{"compound": "MnNi3", "space_group": "C2/m", "experiment": "MnNi3 (ordered fcc, Pm-3m): band gap = 0 eV (metallic, no gap)", "method": "r²SCAN", "calculated band gap [eV]": 0.00}
{"compound": "PdSnBi2", "space_group": "Cmmm", "method": "r²SCAN-L", "formation energy [eV/atom]": 0.01}
{"compound": "LaSnSbO6", "space_group": "P312", "method": "r²SCAN", "remark": "signs depend on the cell's orientation", "electrons' part of the Pockels coefficient (r22) [pm/V]": 0.07, "electrons' part of the Pockels coefficient (r41) [pm/V]": 0.00}
{"compound": "ordered AuAl0.5In0.5S2", "space_group": "P2221", "method": "r²SCAN", "remark": "doubtful: it includes the strain energy of another functional's geometry", "formation energy [eV/atom]": -0.56}
{"compound": "Cu4SnSb", "space_group": "F-43m", "method": "r²SCAN", "volume [Å³/atom]": 15.6}
{"compound": "SrBi2PdO6", "space_group": "R3", "method": "r²SCAN", "nearest neighbours (Pd–O) [Å]": 1.97, "nearest neighbours (Bi–O) [Å]": 2.35, "nearest neighbours (Sr–O) [Å]": 2.35}
{"compound": "Ti5NbAl2C4", "space_group": "P-3m1", "method": "r²SCAN+SOC", "density of states within about 0.4 eV of the Fermi level [states/eV per atom]": 0.319}
{"compound": "Ra3Am2O5Te", "space_group": "Pmmm", "method": "r²SCAN shifted to the HSE06 gap", "calculated onset above band gap [eV]": 0.68, "onset of direct absorption at 10 per μm [eV]": 4.57, "direct absorption at 589 nm [per μm]": 0.00, "efficiency of an ideal solar cell 0.5 μm thick by direct absorption [%]": 4.4}
{"compound": "Au5Sn4(001) surface", "space_group": "I4/m", "system": "8.1 Å film", "method": "r²SCAN", "work function [eV]": 4.49}
{"compound": "Ni2ZnGa2", "space_group": "P4/mbm", "method": "r²SCAN", "permittivity at 633 nm (ε1)": -4.0, "permittivity at 633 nm (ε2)": 28}
{"compound": "stannite Cu2HgGeS4", "space_group": "I-42m", "system": "point defect Cr_Cu, in the growth that favours it most", "method": "r²SCAN with HSE06 band edges", "formation energy with Fermi level at valence band top (charge +1) [eV]": 0.95, "formation energy with Fermi level at valence band top (charge 0) [eV]": 1.87}
{"compound": "Tl3MoBr2Cl6", "space_group": "P-1", "method": "r²SCAN+U+rVV10", "formation energy [eV/atom]": -1.00}